First-principles data

compound; space group; method; result
double perovskite Ca3WO6; -; revPBE+D3; unit cell volume (20 atoms) 257.4 Å³
hexagonal TlSc3Zr2N4; P6_3/mmc, No. 194; r²SCAN; "cell volume V 276.6 Å³; number of formula units Z 2"
PbCdI4; C2/m; r²SCAN+D3(BJ); "unit cell volume (12 atoms) 477.4 Å³; volume per atom 39.78 Å³"
rhombohedral ScWN3; R3c, No. 161; r²SCAN; conventional cell volume (hexagonal axes, 30 atoms) 346.8 Å³
PbSnBi2; P-6m2; DFT-LDA; "unit cell volume 150.6 Å³; number of atoms in the cell 4"
monoclinic Zr2Mo; C2/m, No. 12; vdW-DF-cx; "volume of the conventional unit cell 117.1 Å³; number of formula units Z 2; volume per atom 19.51 Å³"
trigonal Au2ScGaSe4; P-3m1, No. 164; SevenNet-0 (machine-learned potential); "unit cell volume 209.8 Å³; number of formula units Z 1; volume per atom 26.22 Å³"
trigonal NaLi5Sb2; P3m1, No. 156; r²SCAN; "volume of the unit cell 171.5 Å³; number of formula units Z 1"
monoclinic InCuP2O6; C2, No. 5; MACE-MPA-0+D3(BJ) (machine-learned potential); "unit cell volume 264.5 Å³; number of atoms in the cell 20"
tetragonal Mg2PdPt; P4/mmm, No. 123; r²SCAN; conventional cell volume (Z = 1) 62.16 Å³
half-Heusler NaCdAs; -; r²SCAN+D3(BJ); "unit cell volume 274.4 Å³; number of atoms in the cell 12"
spinel Si3N4; -; MACE-MPA-0 (machine-learned potential); "volume of the unit cell 476.9 Å³; number of atoms in the cell 56"